formula	symmetry	functional	result
NaCaIrH6 (sodium calcium iridium hydride)	No. 216	r2SCAN	square root of the per-axis mean-square displacement (MSD) of Na at 0 K 0.067 Å; square root of the per-axis mean-square displacement (MSD) of Ca at 0 K 0.051 Å; square root of the per-axis mean-square displacement (MSD) of Ir at 0 K 0.032 Å; square root of the per-axis mean-square displacement (MSD) of H at 0 K 0.140 Å
MoFeSi	F-43m	r2SCAN	square root of the per-axis mean-square displacement (MSD) of Mo at 0 K 0.030 Å; square root of the per-axis mean-square displacement (MSD) of Fe at 0 K 0.034 Å; square root of the per-axis mean-square displacement (MSD) of Si at 0 K 0.044 Å
Ba2ZnWO6 (barium zinc tungsten oxide)	No. 225	r2SCAN	square root of the per-axis mean-square displacement (MSD) of Ba at 0 K 0.035 Å; square root of the per-axis mean-square displacement (MSD) of Zn at 0 K 0.043 Å; square root of the per-axis mean-square displacement (MSD) of W at 0 K 0.026 Å; square root of the per-axis mean-square displacement (MSD) of O at 0 K 0.058 Å
MgTiN2	Pnma	r2SCAN	square root of the per-axis mean-square displacement (MSD) of Mg at 0 K 0.048 Å; square root of the per-axis mean-square displacement (MSD) of Ti at 0 K 0.038 Å; square root of the per-axis mean-square displacement (MSD) of N at 0 K 0.052 Å
dolomite-type CaSn(BO3)2	-	r2SCAN	square root of the per-axis mean-square displacement (MSD) of Ca at 0 K 0.047 Å; square root of the per-axis mean-square displacement (MSD) of Sn at 0 K 0.031 Å; square root of the per-axis mean-square displacement (MSD) of B at 0 K 0.051 Å; square root of the per-axis mean-square displacement (MSD) of O at 0 K 0.055 Å
CuAuS4	P2/c	r2SCAN	square root of the per-axis mean-square displacement (MSD) of Cu at 0 K 0.051 Å; square root of the per-axis mean-square displacement (MSD) of Au at 0 K 0.033 Å; square root of the per-axis mean-square displacement (MSD) of S at 0 K 0.051 Å
Bi2(SeO3)2(SeO4)	No. 15	r2SCAN	square root of the per-axis mean-square displacement (MSD) of Bi at 0 K 0.036 Å; square root of the per-axis mean-square displacement (MSD) of Se at 0 K 0.040 Å; square root of the per-axis mean-square displacement (MSD) of O at 0 K 0.069 Å
Zr2O(AsO4)2	No. 12	r2SCAN	square root of the per-axis mean-square displacement (MSD) of Zr at 0 K 0.034 Å; square root of the per-axis mean-square displacement (MSD) of As at 0 K 0.035 Å; square root of the per-axis mean-square displacement (MSD) of O at 0 K 0.062 Å
LaB5O9	No. 14	r2SCAN	square root of the per-axis mean-square displacement (MSD) of La at 0 K 0.033 Å; square root of the per-axis mean-square displacement (MSD) of B at 0 K 0.051 Å; square root of the per-axis mean-square displacement (MSD) of O at 0 K 0.054 Å
Ta12O29 (tantalum oxide)	No. 12	r2SCAN	square root of the per-axis mean-square displacement (MSD) of Ta at 0 K 0.027 Å; square root of the per-axis mean-square displacement (MSD) of O at 0 K 0.058 Å
BaY6Si3B6O24F2	No. 156	r2SCAN	square root of the per-axis mean-square displacement (MSD) of Ba at 0 K 0.037 Å; square root of the per-axis mean-square displacement (MSD) of Y at 0 K 0.034 Å; square root of the per-axis mean-square displacement (MSD) of Si at 0 K 0.040 Å; square root of the per-axis mean-square displacement (MSD) of B at 0 K 0.050 Å; square root of the per-axis mean-square displacement (MSD) of O at 0 K 0.053 Å; square root of the per-axis mean-square displacement (MSD) of F at 0 K 0.060 Å
LiNb3O8 (lithium niobium oxide)	No. 14	r2SCAN	square root of the per-axis mean-square displacement (MSD) of Li at 0 K 0.099 Å; square root of the per-axis mean-square displacement (MSD) of Nb at 0 K 0.034 Å; square root of the per-axis mean-square displacement (MSD) of O at 0 K 0.056 Å